Task: estimate the r²SCAN+rVV10 result for the interface between TiN(001) and baddeleyite-structured HfO2(−111).
Answer: interlayer distance at the interface 1.82 Å

Task: estimate the r²SCAN+rVV10 result for Ca4Se3S in P4/mmm.
Answer: 11 component of the elastic stiffness tensor in Voigt notation 105 GPa, 12 component of the elastic stiffness tensor in Voigt notation 42.4 GPa, 13 component of the elastic stiffness tensor in Voigt notation 20.0 GPa, 33 component of the elastic stiffness tensor in Voigt notation 128 GPa, 44 component of the elastic stiffness tensor in Voigt notation 31.1 GPa and 66 component of the elastic stiffness tensor in Voigt notation 53.7 GPa

Task: estimate the r²SCAN+SOC result for n-type conduction in NaBrO2·3H2O in P-1, No. 2.
Answer: Seebeck coefficient at 900 K and a carrier concentration of 1e+18 cm⁻³ -753 μV K⁻¹, Seebeck coefficient at 900 K and a carrier concentration of 1e+19 cm⁻³ -555 μV K⁻¹, Seebeck coefficient at 900 K and a carrier concentration of 1e+20 cm⁻³ -357 μV K⁻¹ and Seebeck coefficient at 900 K and a carrier concentration of 1e+21 cm⁻³ -163 μV K⁻¹

Task: estimate the DFT-r2SCAN result for AgZrO(AsO4) in C2/c.
Answer: effective mass of electrons 0.49 m0

Q: What does r²SCAN+rVV10 give for Zn3BeTe4 in P-43m?
A: The heat capacity per unit mass at constant volume and 298 K is 0.260 J/g·K.

Experiment gives K4Ge(P2S6)2 (monoclinic) a band gap of 3.0 eV (single crystal).
Q: What does HSE06+D3 give for K4Ge(P2S6)2 in C2/c, No. 15?
A: The calculated E_gap is 3.14 eV.

Q: What does r²SCAN shifted to the HSE06 gap give for NaNpF5 in C2/c, No. 15?
A: The refractive index n for 589 nm light polarised at 3° to the c axis is 1.42, the refractive index n for 589 nm light polarised nearly normal to the b–c plane is 1.46 and the index of refraction along b at a wavelength of 589 nm is 1.46.

Q: What does HSE06+SOC give for zirconium pentatelluride (ZrTe5) in Cmcm, No. 63?
A: The Seebeck coefficient Sa of the undoped material at 300 K is -85 μV K⁻¹ and the Seebeck coefficient Sa of the undoped material at 600 K is -69 μV K⁻¹.

Task: estimate the TPSS result for NaLi2Rh3Se6 in R-3, No. 148 (lattice parameters set to NaLi2Rh3S6 values).
Answer: calculated E_gap 0.64 eV

Task: estimate the r²SCAN+rVV10 result for Cr(100)/1L-PtS2 (remark: the sheet didn't stay whole).
Answer: unrelaxed W_sep 5.178 J m-2, equilibrium interlayer distance deq 1.608 Å, contact work function 4.144 eV and E_vac(with sheet) − E_vac(without sheet) 1.466 eV

Task: estimate the r²SCAN+rVV10 shifted to the HSE06 gap result for LiPH2Se2 in C2/m, No. 12.
Answer: refractive index in the long-wavelength limit 2.14, high-frequency relative permittivity 4.56, refractive index at a wavelength of 589 nm 2.23, optical anisotropy Δn in the long-wavelength limit 0.380, birefringence value (Δn) at λ = 589 nm 0.435 and E_onset (direct absorption, α = 1/μm) 3.19 eV

Q: What does DFT-r2SCAN give for NiMoN2 in P63/mmc, No. 194?
A: The mass per unit volume is 8.04 g/cm3, the E_compound − E_competing phases is 2 meV/atom, the cohesive energy (E_coh) is 5.28 eV per atom and the electronic density of states at the Fermi level N(EF) is 0.07 per eV per atom.

Q: What does DFT-r2SCAN give for Ra2CmSbO6 in Fm-3m, No. 225?
A: The EFG asymmetry parameter η at the O site is 0.00, the O quadrupolar coupling constant CQ (absolute value) is 4.41 MHz and the max. NQR freq. (O) is 1.32 MHz.

Q: What does DFT-HSE06 give for LiHTe in Ama2?
A: The calculated E_gap is 3.02 eV.

Task: estimate the r²SCAN+SOC result for Zr_Nb in niobium monosulfide (NbS) in P-3m1, No. 164 (1/18 substitution).
Answer: ΔE_sub -1.33 eV

Q: What does DFT-HSE06 give for a disordered solid solution of As2Te1.111Se1.889 in C2/m, No. 12?
A: The energy of the lowest conduction band near the k-point (0.62, 0, −0.49) above the valence-band top is 0.95 eV, the energy of the lowest conduction band near the k-point (0.03, 0, 0.31) above the valence-band top is 0.97 eV, the energy of the lowest conduction band near the k-point (0.26, 0, −0.47) above the valence-band top is 0.99 eV and the bandgap to the lowest conduction state at the zone-edge wave vector (1, 0, 0) is 1.13 eV.